First-principles data

Calculations on 1T-ZrTe2 (P-3m1) ([1-100] axis strained uniaxially by +0.8%) with HSE06+D3(BJ) yield an electronic DOS in a window of about ±0.2 eV centered on the Fermi energy of 0.126 states/eV per atom.
With PBEsol, we obtain for Sc2Cu2Ga (P4/mbm) (-1.2% uniaxial strain along [110]) (remark: doubtful) an electronic DOS in a window of about ±0.2 eV centered on the Fermi energy of 0.724 states/eV per atom and a strain energy per atom of 0.768 meV/atom.
Calculations on Ta2Co (I4/mcm) with optB88-vdW (remark: doubtful: the average over energy may be far from the value at the Fermi level itself, and can even change the other way) yield an electronic DOS in a window of about ±0.2 eV centered on the Fermi energy of 0.840 states/eV per atom.
Calculations on an orthorhombic Co2IrW(001) slab (Cmcm) (8.3 Å slab) with r2SCAN yield an electronic DOS in a window of about ±0.2 eV centered on the Fermi energy of 0.778 states/eV per atom, a spin polarization ratio near the Fermi energy of -23.86 % and a maximum site-projected spin moment of 1.371 Bohr magnetons.
Calculations on MnRh2Ga (Fm-3m) with N12 yield an electronic DOS in a window of about ±0.2 eV centered on the Fermi energy of 0.639 states/eV per atom, a ⟨v_F⟩ of 2.128 10⁵ m/s, a spin polarization ratio near the Fermi energy of 85.27 % and a maximum site-projected spin moment of 3.316 Bohr magnetons.
With HISS+SOC, we obtain for tetragonal CuPt2W (P4/mmm) (-0.75% (100) biaxial strain) an electronic DOS in a window of about ±0.2 eV centered on the Fermi energy of 0.273 states/eV per atom, a ⟨v_F⟩ of 7.444 10⁵ m/s, a strain energy per atom of 2.455 meV/atom and an average of the two in-plane principal stresses (tension taken as positive) of -3.828 GPa.
With vdW-DF-C09, we obtain for tetragonal Al2Pt3Sc (P4/mmm) (keeping the ScIr3Al2 lattice) an electronic DOS in a window of about ±0.2 eV centered on the Fermi energy of 0.405 states/eV per atom.
Calculations on orthorhombic Co7Ni2 (Immm) (-1% (100) biaxial strain) with PBEsol yield an electronic DOS in a window of about ±0.2 eV centered on the Fermi energy of 1.058 states/eV per atom, a spin polarization ratio near the Fermi energy of -71.09 %, a maximum site-projected spin moment of 1.676 Bohr magnetons, a strain energy per atom of 3.199 meV/atom and an average of the two in-plane principal stresses (tension taken as positive) of -4.973 GPa.
With WC, we obtain for tetragonal Pd3W (I4/mmm) ([110] axis strained uniaxially by +1%) an electronic DOS in a window of about ±0.2 eV centered on the Fermi energy of 0.680 states/eV per atom and a ⟨v_F⟩ of 3.791 10⁵ m/s.
With OFR2, we obtain for hexagonal ZnAu5 (P-62m) an electronic DOS in a window of about ±0.2 eV centered on the Fermi energy of 0.276 states/eV per atom.
With r2SCAN, we obtain for an orthorhombic In5Sr(100) slab (Cmmm) (9.4 Å slab) an electronic DOS in a window of about ±0.2 eV centered on the Fermi energy of 0.538 states/eV per atom.
With HSE12s, we obtain for ZrRhPt (P63/mmc) (on the lattice of TiRhPt) an electronic DOS in a window of about ±0.2 eV centered on the Fermi energy of 0.408 states/eV per atom.